formula & space group & functional & remark & K/G & speed of sound (longitudinal) [km/s] & shear sound velocity [km/s] & average sound velocity [km/s] & Θ$_D$ [K] & theoretical minimum κ$_L$ [W m⁻¹ K⁻¹] \\
\hline
Al$_2$AuSr & Cmcm & DFT-r2SCAN & metallic, and in good metals electrons carry most of the heat & 1.50 & 4.18 & 2.48 & 2.75 & 288 & 0.63 \\
Al$_2$GaLa & Cmcm & DFT-r2SCAN & metallic, and in good metals electrons carry most of the heat & 1.55 & 5.02 & 2.96 & 3.28 & 348 & 0.77 \\
Nb$_2$Te$_3$ & C2/m & r²SCAN+rVV10 & metallic, and in good metals electrons carry most of the heat & 1.66 & 3.63 & 2.10 & 2.33 & 238 & 0.51 \\
MnPS$_3$ & P-31m & r²SCAN+rVV10 & - & 1.78 & 4.29 & 2.43 & 2.70 & 294 & 0.68 \\
Rh$_2$BaAsP & Cmcm & DFT-r2SCAN & metallic, and in good metals electrons carry most of the heat & 2.04 & 4.45 & 2.42 & 2.70 & 293 & 0.69 \\
Sr2Mn2SnO8 & C2/m & r²SCAN+U & - & 2.52 & 6.19 & 3.15 & 3.53 & 443 & 1.2 \\
Ta5Ga3 & I4/mcm & DFT-r2SCAN & metallic, and in good metals electrons carry most of the heat & 1.81 & 4.98 & 2.81 & 3.12 & 364 & 0.90 \\
Sc10Al3Sb3 & P-62m & DFT-r2SCAN & metallic, and in good metals electrons carry most of the heat & 1.37 & 6.03 & 3.67 & 4.05 & 428 & 0.94 \\